P63/mmc MoSe2(0001) on Pbca PdSe2(001) by r2SCAN+rVV10 with HSE06 band edges → valence offset (film less substrate) -0.457 eV